Calculated properties

At the r2SCAN meta-GGA level, BaRb2O2 (space group Pbcn, no. 60) shows a unit-cell volume of 512.4 Å³ and a number of atoms in the cell of 20.
According to DFT-LDA, ordered Sc0.75Al0.25N (space group Cmmm, no. 65) has a conventional cell volume (16 atoms) of 163.5 Å³.
According to HSE06 hybrid DFT, HgCuSBr (space group P21/m, no. 11) has a unit cell volume of 210.9 Å³ and a number of formula units Z of 2.
At the HSE06 hybrid DFT level, Hf6MoCu (space group Pmmm) shows a volume of the conventional unit cell (8 atoms) of 161.8 Å³.
At the DFT (PBEsol) level, AuIr (space group Pm-3m, no. 221) shows a volume of the unit cell of 30.96 Å³ and a number of formula units Z of 1.
According to MACE-MPA-0 (machine-learned potential), CoZrH3 (space group Cmcm, no. 63) has a volume of the unit cell (Z = 4) of 157.0 Å³.
At the DFT (PBEsol) level, GaNaSb (space group C2/m, no. 12) shows a conventional cell volume (Z = 4) of 332.8 Å³.
At the r2SCAN meta-GGA level, Sc6MgO3N4 (space group R3, no. 146) shows a volume of the unit cell (hexagonal axes) of 463.7 Å³, a number of formula units Z of 3 and a volume per atom of 11.04 Å³.
At the MS0 level, t-HfO2 shows a volume of the conventional unit cell (6 atoms) of 65.92 Å³ and a volume per atom of 10.99 Å³.
At the vdW-DF3-opt2 level, beta-MnB shows a unit-cell volume (8 atoms) of 65.68 Å³.
At the r2SCAN+rVV10 level, MgSmKCl6 (space group P-31c, no. 163) shows a volume of the conventional unit cell (18 atoms) of 520.9 Å³.
At the r2SCAN meta-GGA level, Pt3K2S4 (space group Fmmm, no. 69) shows a conventional cell volume (36 atoms) of 863.3 Å³ and a volume per atom of 23.98 Å³.
At the PET-OMat-S (machine-learned potential) level, wurtzite GaAs (space group P63mc, no. 186) shows a volume of the conventional unit cell (4 atoms) of 95.25 Å³.
According to BLYP, MgYIr2Ga2 (space group P-3m1) has a volume of the conventional unit cell (Z = 1) of 113.8 Å³.
According to r2SCAN meta-GGA, PdNiGe2 (space group Pmc21, no. 26) has a unit cell volume (Z = 2) of 117.6 Å³.
According to SevenNet-0 (machine-learned potential), SnBaO2F2 (space group R3m, no. 160) has a unit cell volume (hexagonal axes) of 274.5 Å³ and a number of atoms in the cell of 18.
At the r2SCAN meta-GGA level, Ca2SrO3 (space group Immm, no. 71) shows a unit cell volume (Z = 2) of 179.2 Å³.
According to HSE06 hybrid DFT, NdGaO3 (space group Pnma) has a cell volume (Z = 4) of 231.0 Å³.
At the DFT (PBEsol) level, zincblende HgSe (space group F-43m, no. 216) shows a cell volume (Z = 4) of 232.2 Å³.
According to PBE+U, Mn3CaSr2O9 (space group Fmm2, no. 42) has a unit cell volume of 1369 Å³, a number of formula units Z of 8 and a volume per atom of 11.41 Å³.
According to HSE06 hybrid DFT, HfAu2BeTe4 (space group P-42m, no. 111) has a unit cell volume (8 atoms) of 235.6 Å³.
At the HSE12s+SOC level, BaMgAu2Zn (space group I-4m2) shows a unit cell volume of 242.8 Å³ and a number of atoms in the cell of 10.
According to DFT (PBEsol), YSc3In2P6 (space group C2/m) has a volume of the conventional unit cell (24 atoms) of 474.9 Å³.
At the r2SCAN meta-GGA level, PdCsH3 (space group P63/mmc, no. 194) shows a cell volume of 181.6 Å³, a number of atoms in the cell of 10 and a volume per atom of 18.16 Å³.